Calculated properties

We ran r2SCAN on Ru$_2$Ni$_2$Ac$_2$PbSrO$_{12}$ [P-1] and found that its V/N is 12.4 Å³ per atom.

When Pt$_9$CoCr$_2$ [P4/mmm] is calculated with r2SCAN, the number of 3d electrons per chromium atom in filled states is 4.9, the normalized first moment of the occupied Cr 3d projected density of states about E$_F$ is -2.21 eV, the number of 3d electrons per cobalt atom in filled states is 7.5, the normalized first moment of the occupied Co 3d projected density of states about E$_F$ is -2.81 eV, the number of 5d electrons per platinum atom in filled states is 9.0 and the normalized first moment of the occupied Pt 5d projected density of states about E$_F$ is -3.66 eV.

We ran HSE06 on NiNa$_2$F$_5$ [C2/c] and found that its largest unsigned sphere-projected magnetic moment among nickel sites is 0.86 Bohr magnetons.

We ran r2SCAN on CuPdSrSb$_2$ [P4/nmm] and found that its λ at the reflectance dip is 550 nm and its reflectance at the dip is 25 %.

When holes in zincblende BeS is calculated with HSE06 + spin-orbit coupling, the (PF/τ)_max (300 K) is 17 ×10¹⁰ W/(m K² s), the (PF/τ)_max (600 K) is 51 ×10¹⁰ W/(m K² s) and the (PF/τ)_max (900 K) is 90 ×10¹⁰ W/(m K² s).

When CuGeSiO5 [P21/m] is calculated with r2SCAN+U+rVV10, the largest atom-resolved magnetic moment is 0.74 Bohr magnetons, the magnetization is 0.00 T and the energy change from FM to the most stable non-FM ordering is -2 meV per magnetic atom.

When MnCo6Al5 [Cmmm] is calculated with r2SCAN (remark: without LO-TO splitting), the ω$_{max}$(Γ) is 410 1/cm.

We ran r2SCAN+rVV10 on Fr2LiGdAt6 [Fm-3m] and found that its V/N is 46.1 Å³ per atom.

When AuLa$_3$O$_6$ [P2/m] is calculated with r2SCAN, the electronic contribution to the dielectric constant is 4.82, the ionic part of the relative permittivity is 13.5, the refractive index n is 2.20, the birefringence is 0.263, the sub-bandgap reflectance is 0.140 and the electronic polarizability α$_e$ is 20.8 Å³ per formula unit.

We ran r2SCAN+rVV10 on K$_4$Rb$_3$O$_2$I$_3$ [Immm] and found that its number of 5p electrons per iodine atom in filled states is 5.7 and its I 5p-band center vs. VBM (occupied states) is -3.81 eV.

When In$_3$BaGe$_2$ [C2/m] is calculated with r2SCAN, the formation energy per atom is -0.28 eV atom⁻¹.

When Ca2Au2Al3 [C2/m] is calculated with r2SCAN, the V/N is 20.9 Å³ per atom.

When Mg2NiAuN [P4/mmm] is calculated with r2SCAN, the total magnetic moment per atom is 0.00 Bohr magnetons per atom.

When Li2SiTe3 [Imm2] is calculated with r2SCAN, the crystal density is 3.978 g/cc, the ⟨d$_{NN}$⟩ is 2.574 angstrom, the unit-cell edge length a is 4.195 angstrom, the b lattice parameter is 13.07 angstrom, the c-axis lattice parameter is 6.466 angstrom and the average Li-site bond length (4 nearest neighbors) is 2.749 angstrom.

When TiZr$_3$N$_4$ [R-3m] is calculated with HSE06, the theoretical bandgap is 0.00 eV.

When ZrTi4Ir [C2/m] is calculated with r2SCAN, the separation of the closest pair of atoms is 2.567 angstrom.

When Nb$_4$TiZr [P2/m] is calculated with r2SCAN, the hyperbolic window width is 0.00 eV and the mean ε2 over 800–2500 nm (interband only, no Drude term) is 57.

We ran r2SCAN on CuPd$_4$Ba$_2$Ge$_3$ [P-4m2] and found that its plasma energy ħω_p is 4.32 eV, its root mean square (RMS) electron velocity on the Fermi surface is 5.40 ×10⁵ m/s, its ρλ is 14.6 ×10⁻¹⁶ Ω m², its lowest plasma frequency ω$_p$ is 2.93 eV, its highest plasma frequency ω$_p$ in any direction is 4.86 eV and its ρ$_{0λ}$ along the best axis is 11.4 ×10⁻¹⁶ Ω m².

When amorphous Si57H43 at 1.706 g/cm³ is calculated with r2SCAN+rVV10 (remark: a learned potential made the glass), the pressure P is 0.7 GPa.

We ran r2SCAN + spin-orbit coupling on Bi$_2$MnCa [P4/nmm] and found that its μ$_{orb}$ of Mn (spins ∥ c) is 0.070 Bohr magnetons and its Mn orbital magnetic moment (spin quantization axis along a) is 0.065 Bohr magnetons.

When C$_{13}$H$_{14}$N$_2$O$_4$ [P2$_1$] is calculated with r2SCAN+rVV10, the B$_0$ is 15 GPa.

When RhZn2 [I41/amd] is calculated with r2SCAN, the hyperbolic window width is 0.00 eV and the mean ε2 over 800–2500 nm (interband only, no Drude term) is 29.

When ScVB2O6 [R-3] is calculated with r2SCAN, the theoretical bandgap is 1.03 eV.

We ran r2SCAN on a self-trapped hole in scheelite-type ScVO4 [I41/a] and found that its trapping energy is 0.25 eV, its level energy relative to the VBM (E − E$_{VBM}$) is 1.01 eV, its lattice deformation energy is 0.76 eV and its barrier height for site-to-site hopping is 0.05 eV.

We ran r2SCAN + spin-orbit coupling on C$_{10}$H$_{15}$Cl$_2$N$_3$Zn [P-1] and found that its energy separation of the spin-split valence bands is 0.00 meV, its VB spin-splitting coefficient α is 0.00 eV Å, its spin-splitting energy ΔE (CB) is 0.00 meV and its spin-splitting coefficient α$_{CB}$ is 0.00 eV Å.

We ran r2SCAN on Eu$_2$CeSi$_4$ [Immm] and found that its interband contribution to ε$_2$ at 3 eV is 13 and its interband contribution to ε$_2$ at 5 eV is 9.1.

We ran r2SCAN+rVV10 on C$_{14}$H$_{19}$NO [Pc] and found that its band gap pressure coefficient is -105 meV/GPa, its theoretical V(dE_g/dV) is 1.31 eV, its theoretical dE_g^dir/d ln V is 0.65 eV and its bulk modulus −V(∂P/∂V) is 12.4 GPa.

We ran r2SCAN on Nb$_2$AlScN$_4$ [P-3m1] and found that its formation energy per atom is -1.61 eV atom⁻¹.

When Pd$_9$TaSc$_2$ [P4/mmm] is calculated with r2SCAN, the unscreened Drude ħω_p is 3.32 eV, the lowest volume plasmon energy E$_p$ is 9.21 eV, the α$_s$ (opaque sample) is 44 %, the visible light transmittance of a 10 nm film is 10 %, the hyperbolic window width is 0.00 eV and the mean ε2 over 800–2500 nm (interband only, no Drude term) is 11.

When SnGaAgS$_4$ [I-4] is calculated with r2SCAN+rVV10, the theoretical dE_g^dir/d ln V is -0.42 eV and the bulk modulus −V(∂P/∂V) is 37.4 GPa.

When PtCo$_2$FeN [P4/mmm] is calculated with LDA, the DOS near E$_F$ (about ±0.2 eV) is 0.993 states/eV per atom, the spin polarisation of the electronic states near the Fermi level is -42.92 % and the largest on-site spin moment is 2.352 Bohr magnetons.

We ran r2SCAN+SOC on a neutral Ca-on-Ba antisite (4-fold site) in Ba3CaMg [Cmcm] (30-atom cell) and found that its DOS near E$_F$ (about ±0.4 eV) is 1.340 states/eV per atom.